DFT results

- AlNiIrPt (space group R3m, #160): DFT (PBE) unit-cell volume (hexagonal axes) 336.3 Å³, number of atoms in the cell 24
- SnRh$_{4}$Sc$_{3}$ (space group R-3m, #166): r2SCAN meta-GGA unit-cell volume (hexagonal axes) 395.5 Å³, number of formula units Z 3, volume per atom 16.48 Å³
- Na2CdSTe (space group P3m1): HSE06 hybrid DFT unit-cell volume (Z = 1) 132.9 Å³, volume per atom 26.57 Å³
- GaTlK$_{2}$Br$_{6}$ (space group Fm-3m, #225): PET-OMat-S (machine-learned potential) unit-cell volume (Z = 4) 1477 Å³
- Cd4SnS5 (space group I4/mmm): HISS unit-cell volume (20 atoms) 417.7 Å³
- PbSnHfTiO6 (space group F-43m): MACE-MPA-0 (machine-learned potential) unit-cell volume 532.1 Å³, number of atoms in the cell 40
- InP2O2N3 (space group P21/c): r2SCAN meta-GGA unit-cell volume 349.4 Å³, number of atoms in the cell 32
- bismuthinite (Bi$_{2}$S$_{3}$): DFT (PBEsol) unit-cell volume (20 atoms) 485.2 Å³, volume per atom 24.26 Å³
- PdIrRaSe$_{6}$ (space group P-6m2, #187): rMS-RPBEl (remark: doubtful: the cell's symmetry or starting geometry may have kept it from a lower structure) unit-cell volume (9 atoms) 254.4 Å³
- Pb2TiSnO6 (space group P4mm): DFT (PBEsol) unit-cell volume (Z = 1) 130.3 Å³
- BF$_{3}$ (space group P6$_{3}$/m, #176): r²SCAN+D4 unit-cell volume 99.92 Å³, number of atoms in the cell 8, volume per atom 12.49 Å³
- HfZr2Rh (space group Cmcm): r2SCAN meta-GGA unit-cell volume 329.1 Å³, number of formula units Z 4